Computed values

We ran DFT-r2SCAN on Sc$_2$Ag$_{12}$Al$_7$ (P$\bar{3}$, #147) and found that its states at the Fermi level per eV per atom of its element (Sc 3d) is 0.93, its states at the Fermi level per eV per atom of its element (Ag 4d) is 0.065 and its states at the Fermi level per eV per atom of its element (Al 3p) is 0.46. When MgZr$_3$Fe$_8$ (R3m, #160) is calculated with DFT-r2SCAN, the states at the Fermi level per eV per atom of its element (Zr 4d) is 0.42 and the states at the Fermi level per eV per atom of its element (Fe 3d) is 0.40. We ran DFT-r2SCAN on ScCo$_2$B$_2$C (I4/mmm, #139) and found that its states at the Fermi level per eV per atom of its element (Sc 3d) is 0.13, its states at the Fermi level per eV per atom of its element (Co 3d) is 0.85, its states at the Fermi level per eV per atom of its element (B 2p) is 0.047 and its states at the Fermi level per eV per atom of its element (C 2p) is 0.064. We ran DFT-r2SCAN on TlMnZrS$_3$ (Cmcm, #63) and found that its states at the Fermi level per eV per atom of its element (Tl 6s) is 0.006, its states at the Fermi level per eV per atom of its element (Tl 6p) is 0.083, its states at the Fermi level per eV per atom of its element (Mn 3d) is 0.32, its states at the Fermi level per eV per atom of its element (Zr 4d) is 0.82 and its states at the Fermi level per eV per atom of its element (S 3p) is 0.052. When Ti$_2$AgAl$_3$ (R$\bar{3}$m, #166) is calculated with DFT-r2SCAN, the states at the Fermi level per eV per atom of its element (Ti 3d) is 0.82, the states at the Fermi level per eV per atom of its element (Ag 4d) is 0.046 and the states at the Fermi level per eV per atom of its element (Al 3p) is 0.14. We ran DFT-r2SCAN on Sc$_{11}$Mg$_9$Pt$_4$ (Cmmm, #65) and found that its states at the Fermi level per eV per atom of its element (Sc 3d) is 1.31 and its states at the Fermi level per eV per atom of its element (Pt 5d) is 0.12. We ran DFT-r2SCAN on Zr$_4$CrZn$_3$ (P4/mmm, #123) and found that its states at the Fermi level per eV per atom of its element (Zr 4d) is 0.62, its states at the Fermi level per eV per atom of its element (Cr 3d) is 0.93 and its states at the Fermi level per eV per atom of its element (Zn 3d) is 0.008. When MgTi$_2$MnIr$_2$Al$_2$ (P$\bar{4}$m2, #115) is calculated with DFT-r2SCAN, the states at the Fermi level per eV per atom of its element (Ti 3d) is 0.41, the states at the Fermi level per eV per atom of its element (Mn 3d) is 0.60, the states at the Fermi level per eV per atom of its element (Ir 5d) is 0.10 and the states at the Fermi level per eV per atom of its element (Al 3p) is 0.085.